Simulation summary

tetragonal BiCdO2I [P4mm] was studied in rev-vdW-DF2, where its magnetic moment equals 0.00 μB per formula unit. monoclinic Zr4CoNiSb2 [Pm] was studied in r²SCAN, where its magnetic moment equals 0.00 μB per formula unit. Within r²SCAN+rVV10, hexagonal CaZn5 [P6/mmm] is found to have a magnetic moment of 0.00 μB per formula unit. Within r²SCAN+rVV10, trigonal Pt7Ni2 [P-31m] (remark: other calculations of this phase find no net moment) is found to have a magnetic moment of 4.25 μB per formula unit. orthorhombic Zr3Mn2Ga6 [Pmmn] was studied in r²SCAN, where its magnetic moment equals 0.00 μB per formula unit. Within r²SCAN, monoclinic CoRuIr3 [C2/m] is found to have a magnetic moment of 2.39 μB per formula unit. Sc3Ni2Si2I [P63/mmc] was studied in r²SCAN, where its magnetic moment equals 0.00 μB per formula unit. Within r²SCAN, hexagonal HfTi4Sn [P6/mmm] is found to have a magnetic moment of 0.00 μB per formula unit. trigonal BiCo2O6 [P-31m] was studied in r²SCAN+U, where its magnetic moment equals 1.00 μB per formula unit. Within HSE06+D3(BJ), trigonal HfVS4 [P-3m1] (remark: another spin order may be lower) is found to have a magnetic moment of 1.00 μB per formula unit. Within r²SCAN+D3(BJ), trigonal TaMo3S5Se3 [P3m1] (remark: doubtful; another spin order may be lower) is found to have a magnetic moment of 0.74 μB per formula unit. Within r²SCAN+rVV10, rhombohedral Li6TlSn [R-3m] is found to have a magnetic moment of 0.00 μB per formula unit. Within PBE, orthorhombic potassium orthovanadate (K3VO4) [Pmn21] is found to have a magnetic moment of 0.00 μB per formula unit. Within PBEsol, hexagonal Gd2Cu2GeSn [P-6m2] (remark: another spin order may be lower) is found to have a magnetic moment of 14.12 μB per formula unit. Within r²SCAN+U+rVV10, trigonal Rb3Ag2FeCl9 [P-3m1] is found to have a magnetic moment of 4.00 μB per formula unit. Within PBE+U, orthorhombic RbCoTiF7 [Cmcm] (remark: another spin order may be lower) is found to have a magnetic moment of 3.0 μB per formula unit. Within PBEsol, tetragonal ScIrFeB2 [I-4m2] (remark: another spin order may be lower) is found to have a magnetic moment of 1.17 μB per formula unit. Within r²SCAN, A15 Nb3Te is found to have a magnetic moment of 0.00 μB per formula unit. rhombohedral indium monosulfide (InS) [R-3m] was studied in r²SCAN+rVV10, where its magnetic moment equals 0.00 μB per formula unit. tetragonal Rb2NaCrF5 [P4/mmm] was studied in r²SCAN+U+rVV10, where its magnetic moment equals 0.00 μB per formula unit. rhombohedral BaPbTe2 [R-3m] was studied in r²SCAN+rVV10, where its magnetic moment equals 0.00 μB per formula unit. Within HSE06, trigonal SrNi2F6 [P-31m] is found to have a magnetic moment of 4.00 μB per formula unit. rhombohedral Ba8Pt3Bi3 [R3] was studied in r²SCAN+rVV10, where its magnetic moment equals 0.00 μB per formula unit. Within HSE06, tetragonal Pd2Ni [I4/mmm] is found to have a magnetic moment of 1.80 μB per formula unit.